First-principles data

TlSe-type thallium indium ditelluride, temperature: 300 | derived from AMSET without the carriers' screening of phonons (r2SCAN's bands fitted to HSE06's, with spin-orbit coupling), and from the phonons' Boltzmann equation (r2SCAN+rVV10) | peak n-type ZT at 600 K with the lattice thermal conductivity scaled from 300 K: 1.73
YAgMgTe3 (R3m), temperature: 300 | derived from AMSET without the carriers' screening of phonons (r2SCAN's bands fitted to HSE06's, with spin-orbit coupling), and from the phonons' Boltzmann equation (r2SCAN) | peak n-type ZT at 600 K with the lattice thermal conductivity scaled from 300 K: 1.07
digallium pentatelluride (I4/m), temperature: 300 | derived from AMSET without the carriers' screening of phonons (r2SCAN's bands fitted to HSE06's, with spin-orbit coupling), and from the phonons' Boltzmann equation (r2SCAN+rVV10) | peak n-type ZT at 600 K with the lattice thermal conductivity scaled from 300 K: 0.81